DFT results

According to r²SCAN+U, MgCrF6 [R-3] (at 600 K) has a frequency below which heat is carried (50%) of 80 cm-1 and a frequency below which heat is carried (90%) of 330 cm-1. At the r²SCAN with HSE06 band edges level, the F_O defect in Mg₂O₄Si [P-3m1, No. 164] (6i Wyckoff site with reduced coordinates (0.19, 0.81, 0.22)) shows an emission width at 300 K (hole capture at charge -1) of 0.92 eV. At the mTASK level, Cu₂S₄SnZn [I-4, No. 82] (+3% uniaxial deformation along [001], cell otherwise fixed) shows a computed band gap of 1.03 eV. According to r²SCAN+U, F₅MoSn [C2/c, No. 15] (remark: has imaginary modes; without LO-TO splitting) has a top optical phonon of 567 cm-1.